DFT results

## P-3m1 Ba3MgNb2O9(11-20) on P2/c ZnWO4(110)
r2SCAN+rVV10 results
interfacial work of separation: 1.48 J/m^2
shortest distance across the interface: 1.79 Å
dipole potential step across the interface: -1.04 eV

## Ti8IrPd3 (P4/mmm, #123)
r2SCAN results
modulus of elasticity in shear: 70.4 GPa
modulus of elasticity: 184 GPa
transverse contraction ratio: 0.31
ρ: 7.86 g/cc
bulk modulus: 160 GPa
AU: 0.77